Within r²SCAN+rVV10, Fm-3m YSb(100) on Fm-3m GeTe(100) is found to have a shortest interatomic distance across the interface of 2.91 Å and a dipole-induced potential shift at the interface of -0.282 eV.
Within r²SCAN+rVV10, trigonal GaPO₄(0001) on a trigonal AlPO₄(0001) substrate is found to have a shortest interatomic distance across the interface of 1.75 Å.
Within r²SCAN+rVV10, rhombohedral LaAlO₃(011̄2) on a tetragonal Cu₂CdSnS₄(001) substrate is found to have a shortest interatomic distance across the interface of 1.88 Å.
bcc Mo(110) on a zircon-type ZrSiO₄(110) substrate was studied in r²SCAN+rVV10, where its shortest interatomic distance across the interface equals 2.08 Å and its dipole-induced potential shift at the interface equals 0.0879 eV.